## tetragonal Ba4C2CuLiO10 in I-42m, no. 121, hole carriers
HSE06 + SOC results
Seebeck coefficient at 900 K and a carrier concentration of 1e+18 cm⁻³: 728 μV/K
Seebeck coefficient at 900 K and a carrier concentration of 1e+19 cm⁻³: 530 μV/K
Seebeck coefficient at 900 K and a carrier concentration of 1e+20 cm⁻³: 332 μV/K
Seebeck coefficient at 900 K and a carrier concentration of 1e+21 cm⁻³: 146 μV/K

## monoclinic Cd3O2S in Cc, no. 9, electron carriers
HSE06 + SOC results
Seebeck coefficient at 900 K and a carrier concentration of 1e+18 cm⁻³: -403 μV/K
Seebeck coefficient at 900 K and a carrier concentration of 1e+19 cm⁻³: -215 μV/K
Seebeck coefficient at 900 K and a carrier concentration of 1e+20 cm⁻³: -78 μV/K

## triclinic AsBaBiO5 in P-1, no. 2, hole carriers
HSE06 + SOC results
Seebeck coefficient at 900 K and a carrier concentration of 1e+18 cm⁻³: 737 μV/K
Seebeck coefficient at 900 K and a carrier concentration of 1e+19 cm⁻³: 539 μV/K
Seebeck coefficient at 900 K and a carrier concentration of 1e+20 cm⁻³: 341 μV/K
Seebeck coefficient at 900 K and a carrier concentration of 1e+21 cm⁻³: 150 μV/K

## rhombohedral Nb2O3 in R-3, no. 148, hole carriers
r²SCAN + SOC results
remark: The undoped crystal's own electrons and holes change the coefficient by 10 μV/K or more up to 10¹⁸ per cm³ at 300 K, up to 10²⁰ at 600 K and up to 10²⁰ at 900 K, and the second set's often at heavier doping and lower temperature too. Those values hang on the gap, and on giving electrons and holes the same relaxation time. r2SCAN usually makes a gap too narrow. HSE06 gives these bands a gap of 0.49 eV
Seebeck coefficient at 900 K and a carrier concentration of 1e+18 cm⁻³: 133 μV/K
Seebeck coefficient at 900 K and a carrier concentration of 1e+19 cm⁻³: 134 μV/K
Seebeck coefficient at 900 K and a carrier concentration of 1e+20 cm⁻³: 141 μV/K
Seebeck coefficient at 900 K and a carrier concentration of 1e+21 cm⁻³: 73 μV/K

## tetragonal Cu2F8Sr in I422, no. 97, electron carriers
r²SCAN + SOC results
remark: The electrons are so heavy that they may hop rather than move in bands, which the calculation assumes
Seebeck coefficient at 900 K and a carrier concentration of 1e+18 cm⁻³: -839 μV/K
Seebeck coefficient at 900 K and a carrier concentration of 1e+19 cm⁻³: -643 μV/K
Seebeck coefficient at 900 K and a carrier concentration of 1e+20 cm⁻³: -444 μV/K
Seebeck coefficient at 900 K and a carrier concentration of 1e+21 cm⁻³: -245 μV/K

## tetragonal In2P4SnZn in I-42m, no. 121, electron carriers
HSE06 + SOC results
Seebeck coefficient at 900 K and a carrier concentration of 1e+18 cm⁻³: -386 μV/K
Seebeck coefficient at 900 K and a carrier concentration of 1e+19 cm⁻³: -215 μV/K
Seebeck coefficient at 900 K and a carrier concentration of 1e+20 cm⁻³: -138 μV/K

## rhombohedral PtS2 in R-3m, no. 166, hole carriers
r²SCAN + SOC results
remark: The undoped crystal's own electrons and holes change the coefficient by 10 μV/K or more up to 10¹⁸ per cm³ at 900 K, and the second set's often at heavier doping and lower temperature too. Those values hang on the gap, and on giving electrons and holes the same relaxation time. r2SCAN usually makes a gap too narrow. HSE06 gives these bands a gap of 2.11 eV
Seebeck coefficient at 900 K and a carrier concentration of 1e+18 cm⁻³: 828 μV/K
Seebeck coefficient at 900 K and a carrier concentration of 1e+19 cm⁻³: 646 μV/K
Seebeck coefficient at 900 K and a carrier concentration of 1e+20 cm⁻³: 448 μV/K
Seebeck coefficient at 900 K and a carrier concentration of 1e+21 cm⁻³: 248 μV/K

## monoclinic As2Ba2O8Pd in C2/m, no. 12, hole carriers
r²SCAN + SOC results
remark: The holes are so heavy that they may hop rather than move in bands, which the calculation assumes
Seebeck coefficient at 900 K and a carrier concentration of 1e+18 cm⁻³: 798 μV/K
Seebeck coefficient at 900 K and a carrier concentration of 1e+19 cm⁻³: 599 μV/K
Seebeck coefficient at 900 K and a carrier concentration of 1e+20 cm⁻³: 400 μV/K
Seebeck coefficient at 900 K and a carrier concentration of 1e+21 cm⁻³: 197 μV/K

## monoclinic NaSi in C2/c, no. 15, hole carriers
HSE06 + SOC results
Seebeck coefficient at 900 K and a carrier concentration of 1e+18 cm⁻³: 711 μV/K
Seebeck coefficient at 900 K and a carrier concentration of 1e+19 cm⁻³: 513 μV/K
Seebeck coefficient at 900 K and a carrier concentration of 1e+20 cm⁻³: 316 μV/K
Seebeck coefficient at 900 K and a carrier concentration of 1e+21 cm⁻³: 128 μV/K

## cubic Ge3O8Zn2 in P4332, no. 212, electron carriers
r²SCAN + SOC results
Seebeck coefficient at 900 K and a carrier concentration of 1e+18 cm⁻³: -480 μV/K
Seebeck coefficient at 900 K and a carrier concentration of 1e+19 cm⁻³: -285 μV/K
Seebeck coefficient at 900 K and a carrier concentration of 1e+20 cm⁻³: -116 μV/K

## monoclinic LaO12Sc4Y3 in Pm, no. 6, hole carriers
HSE06 + SOC results
Seebeck coefficient at 900 K and a carrier concentration of 1e+18 cm⁻³: 800 μV/K
Seebeck coefficient at 900 K and a carrier concentration of 1e+19 cm⁻³: 602 μV/K
Seebeck coefficient at 900 K and a carrier concentration of 1e+20 cm⁻³: 405 μV/K
Seebeck coefficient at 900 K and a carrier concentration of 1e+21 cm⁻³: 216 μV/K

## monoclinic AlO3Rb3 in C2/m, no. 12, hole carriers
r²SCAN + SOC results
remark: The holes are so heavy that they may hop rather than move in bands, which the calculation assumes
Seebeck coefficient at 900 K and a carrier concentration of 1e+18 cm⁻³: 872 μV/K
Seebeck coefficient at 900 K and a carrier concentration of 1e+19 cm⁻³: 673 μV/K
Seebeck coefficient at 900 K and a carrier concentration of 1e+20 cm⁻³: 475 μV/K
Seebeck coefficient at 900 K and a carrier concentration of 1e+21 cm⁻³: 276 μV/K

## cubic AuIn5S8 in F-43m, no. 216, hole carriers
r²SCAN + SOC results
remark: The undoped crystal's own electrons and holes change the coefficient by 10 μV/K or more up to 10²⁰ per cm³ at 300 K, up to 10²⁰ at 600 K and up to 10²¹ at 900 K, and the second set's often at heavier doping and lower temperature too. Those values, of which some even have their sign reversed, hang on the gap, and on giving electrons and holes the same relaxation time. r2SCAN usually makes a gap too narrow. HSE06 gives these bands a gap of 0.56 eV
Seebeck coefficient at 900 K and a carrier concentration of 1e+18 cm⁻³: -79 μV/K
Seebeck coefficient at 900 K and a carrier concentration of 1e+19 cm⁻³: -74 μV/K
Seebeck coefficient at 900 K and a carrier concentration of 1e+20 cm⁻³: 6 μV/K
Seebeck coefficient at 900 K and a carrier concentration of 1e+21 cm⁻³: 187 μV/K

## rhombohedral InSbTe3 in R3m, no. 160, hole carriers
HSE06 + SOC results
Seebeck coefficient at 900 K and a carrier concentration of 1e+18 cm⁻³: -80 μV/K
Seebeck coefficient at 900 K and a carrier concentration of 1e+19 cm⁻³: -48 μV/K
Seebeck coefficient at 900 K and a carrier concentration of 1e+20 cm⁻³: 134 μV/K
Seebeck coefficient at 900 K and a carrier concentration of 1e+21 cm⁻³: 98 μV/K

## orthorhombic Ag2GeS2Se in Cmc21, no. 36, hole carriers
HSE06 + SOC results
Seebeck coefficient at 900 K and a carrier concentration of 1e+18 cm⁻³: 732 μV/K
Seebeck coefficient at 900 K and a carrier concentration of 1e+19 cm⁻³: 534 μV/K
Seebeck coefficient at 900 K and a carrier concentration of 1e+20 cm⁻³: 338 μV/K
Seebeck coefficient at 900 K and a carrier concentration of 1e+21 cm⁻³: 156 μV/K

## monoclinic MoO6Sr3 in C2/m, no. 12, hole carriers
HSE06 + SOC results
Seebeck coefficient at 900 K and a carrier concentration of 1e+18 cm⁻³: 861 μV/K
Seebeck coefficient at 900 K and a carrier concentration of 1e+19 cm⁻³: 663 μV/K
Seebeck coefficient at 900 K and a carrier concentration of 1e+20 cm⁻³: 465 μV/K
Seebeck coefficient at 900 K and a carrier concentration of 1e+21 cm⁻³: 272 μV/K

## luzonite-type InGa3P4 in P-43m, holes
r²SCAN + SOC results
Seebeck coefficient at 900 K and a carrier concentration of 1e+18 cm⁻³: 689 μV/K
Seebeck coefficient at 900 K and a carrier concentration of 1e+19 cm⁻³: 491 μV/K
Seebeck coefficient at 900 K and a carrier concentration of 1e+20 cm⁻³: 296 μV/K
Seebeck coefficient at 900 K and a carrier concentration of 1e+21 cm⁻³: 123 μV/K

## cubic Li3NbO4 in I-43m, no. 217, hole carriers
r²SCAN + SOC results
remark: The holes are so heavy that they may hop rather than move in bands, which the calculation assumes
Seebeck coefficient at 900 K and a carrier concentration of 1e+18 cm⁻³: 931 μV/K
Seebeck coefficient at 900 K and a carrier concentration of 1e+19 cm⁻³: 733 μV/K
Seebeck coefficient at 900 K and a carrier concentration of 1e+20 cm⁻³: 534 μV/K
Seebeck coefficient at 900 K and a carrier concentration of 1e+21 cm⁻³: 336 μV/K

## monoclinic BaN3W in C2/m, no. 12, hole carriers
HSE06 + SOC results
Seebeck coefficient at 900 K and a carrier concentration of 1e+18 cm⁻³: 823 μV/K
Seebeck coefficient at 900 K and a carrier concentration of 1e+19 cm⁻³: 624 μV/K
Seebeck coefficient at 900 K and a carrier concentration of 1e+20 cm⁻³: 426 μV/K
Seebeck coefficient at 900 K and a carrier concentration of 1e+21 cm⁻³: 228 μV/K

## Rb5SiO4(OH) in C2/m, electrons
HSE06 + SOC results
Seebeck coefficient at 900 K and a carrier concentration of 1e+18 cm⁻³: -534 μV/K
Seebeck coefficient at 900 K and a carrier concentration of 1e+19 cm⁻³: -338 μV/K
Seebeck coefficient at 900 K and a carrier concentration of 1e+20 cm⁻³: -154 μV/K

## orthorhombic K2Te2Zn in Ibam, no. 72, electron carriers
r²SCAN + SOC results
Seebeck coefficient at 900 K and a carrier concentration of 1e+18 cm⁻³: -644 μV/K
Seebeck coefficient at 900 K and a carrier concentration of 1e+19 cm⁻³: -447 μV/K
Seebeck coefficient at 900 K and a carrier concentration of 1e+20 cm⁻³: -254 μV/K
Seebeck coefficient at 900 K and a carrier concentration of 1e+21 cm⁻³: -101 μV/K

## Cu2ZnSiTeSe3 in Cm, electrons
r²SCAN + SOC results
remark: The undoped crystal's own electrons and holes change the coefficient by 10 μV/K or more up to 10¹⁸ per cm³ at 900 K, and the second set's often at heavier doping and lower temperature too. Those values hang on the gap, and on giving electrons and holes the same relaxation time. r2SCAN usually makes a gap too narrow. HSE06 gives these bands a gap of 1.27 eV
Seebeck coefficient at 900 K and a carrier concentration of 1e+18 cm⁻³: -354 μV/K
Seebeck coefficient at 900 K and a carrier concentration of 1e+19 cm⁻³: -297 μV/K
Seebeck coefficient at 900 K and a carrier concentration of 1e+20 cm⁻³: -151 μV/K

## CaGe3S4 in Cmcm, holes
r²SCAN + SOC results
remark: The undoped crystal's own electrons and holes change the coefficient by 10 μV/K or more up to 10¹⁸ per cm³ at 900 K, and the second set's often at heavier doping and lower temperature too. Those values hang on the gap, and on giving electrons and holes the same relaxation time. r2SCAN usually makes a gap too narrow. HSE06 gives these bands a gap of 1.10 eV
Seebeck coefficient at 900 K and a carrier concentration of 1e+18 cm⁻³: 404 μV/K
Seebeck coefficient at 900 K and a carrier concentration of 1e+19 cm⁻³: 268 μV/K
Seebeck coefficient at 900 K and a carrier concentration of 1e+20 cm⁻³: 122 μV/K

## triclinic AsIn3Se4Zn in P1, no. 1, hole carriers
r²SCAN + SOC results
Seebeck coefficient at 900 K and a carrier concentration of 1e+18 cm⁻³: 676 μV/K
Seebeck coefficient at 900 K and a carrier concentration of 1e+19 cm⁻³: 480 μV/K
Seebeck coefficient at 900 K and a carrier concentration of 1e+20 cm⁻³: 288 μV/K
Seebeck coefficient at 900 K and a carrier concentration of 1e+21 cm⁻³: 127 μV/K

## rhombohedral As2Se2Te in R3m, no. 160, hole carriers
HSE06 + SOC results
Seebeck coefficient at 900 K and a carrier concentration of 1e+18 cm⁻³: 100 μV/K
Seebeck coefficient at 900 K and a carrier concentration of 1e+19 cm⁻³: 480 μV/K
Seebeck coefficient at 900 K and a carrier concentration of 1e+20 cm⁻³: 317 μV/K
Seebeck coefficient at 900 K and a carrier concentration of 1e+21 cm⁻³: 139 μV/K

## rhombohedral Li2NbO6Ta in R3, no. 146, electron carriers
r²SCAN + SOC results
Seebeck coefficient at 900 K and a carrier concentration of 1e+18 cm⁻³: -840 μV/K
Seebeck coefficient at 900 K and a carrier concentration of 1e+19 cm⁻³: -642 μV/K
Seebeck coefficient at 900 K and a carrier concentration of 1e+20 cm⁻³: -443 μV/K
Seebeck coefficient at 900 K and a carrier concentration of 1e+21 cm⁻³: -246 μV/K

## monoclinic Cl2FTb in C2/c, no. 15, electron carriers
HSE results
Seebeck coefficient at 900 K and a carrier concentration of 1e+18 cm⁻³: -797 μV/K
Seebeck coefficient at 900 K and a carrier concentration of 1e+19 cm⁻³: -599 μV/K
Seebeck coefficient at 900 K and a carrier concentration of 1e+20 cm⁻³: -401 μV/K
Seebeck coefficient at 900 K and a carrier concentration of 1e+21 cm⁻³: -211 μV/K

## Ba2MgBi2 in Cmc21, holes
HSE06 + SOC results
Seebeck coefficient at 900 K and a carrier concentration of 1e+18 cm⁻³: 22 μV/K
Seebeck coefficient at 900 K and a carrier concentration of 1e+19 cm⁻³: 340 μV/K
Seebeck coefficient at 900 K and a carrier concentration of 1e+20 cm⁻³: 199 μV/K
Seebeck coefficient at 900 K and a carrier concentration of 1e+21 cm⁻³: 50 μV/K

## orthorhombic In3O7V in Cmcm, no. 63, hole carriers
HSE06 + SOC results
Seebeck coefficient at 900 K and a carrier concentration of 1e+18 cm⁻³: 820 μV/K
Seebeck coefficient at 900 K and a carrier concentration of 1e+19 cm⁻³: 622 μV/K
Seebeck coefficient at 900 K and a carrier concentration of 1e+20 cm⁻³: 424 μV/K
Seebeck coefficient at 900 K and a carrier concentration of 1e+21 cm⁻³: 232 μV/K

## CaCO3 in P321, electrons
HSE06 + SOC results
Seebeck coefficient at 900 K and a carrier concentration of 1e+18 cm⁻³: -735 μV/K
Seebeck coefficient at 900 K and a carrier concentration of 1e+19 cm⁻³: -537 μV/K
Seebeck coefficient at 900 K and a carrier concentration of 1e+20 cm⁻³: -342 μV/K
Seebeck coefficient at 900 K and a carrier concentration of 1e+21 cm⁻³: -165 μV/K

## monoclinic AuGa5Te8 in C2, no. 5, electron carriers
r²SCAN + SOC results
remark: The undoped crystal's own electrons and holes change the coefficient by 10 μV/K or more up to 10¹⁸ per cm³ at 300 K, up to 10¹⁹ at 600 K and up to 10¹⁹ at 900 K, and the second set's often at heavier doping and lower temperature too. Those values hang on the gap, and on giving electrons and holes the same relaxation time. r2SCAN usually makes a gap too narrow. HSE06 gives these bands a gap of 0.44 eV
Seebeck coefficient at 900 K and a carrier concentration of 1e+18 cm⁻³: -90 μV/K
Seebeck coefficient at 900 K and a carrier concentration of 1e+19 cm⁻³: -128 μV/K
Seebeck coefficient at 900 K and a carrier concentration of 1e+20 cm⁻³: -143 μV/K

## triclinic S3Sb2 in P-1, no. 2, electron carriers
r²SCAN + SOC results
Seebeck coefficient at 900 K and a carrier concentration of 1e+18 cm⁻³: -642 μV/K
Seebeck coefficient at 900 K and a carrier concentration of 1e+19 cm⁻³: -445 μV/K
Seebeck coefficient at 900 K and a carrier concentration of 1e+20 cm⁻³: -254 μV/K
Seebeck coefficient at 900 K and a carrier concentration of 1e+21 cm⁻³: -97 μV/K